| Crystal | Symmetry | System | Functional | Result |
|---|---|---|---|---|
| trigonal Ta₂TiMoP₄ | P3m1, no. 156 | - | PET-MAD-S 1.6 (machine-learned potential) | lowest zone-center optical phonon frequency (negative if imaginary) 99.42 cm⁻¹ |
| monoclinic B₃PAsSb | Cm, no. 8 | +1.6% uniaxial strain along [100] | r2SCAN | lowest zone-center optical phonon frequency (negative if imaginary) 155.7 cm⁻¹; average κL at 300 K 139.5 W/m·K; mean phonon thermal conductivity κph at 300 K, excluding phonon-isotope scattering 161.3 W/m·K |
| orthorhombic WHfTaC₃ | Imm2, no. 44 | - | PBEsol | lowest zone-center optical phonon frequency (negative if imaginary) 92.96 cm⁻¹ |
| tetragonal La₅YAu₄In₂ | I4mm, no. 107 | on the lattice of La5YAu4Ag2 | PBEsol | lowest zone-center optical phonon frequency (negative if imaginary) 24.12 cm⁻¹ |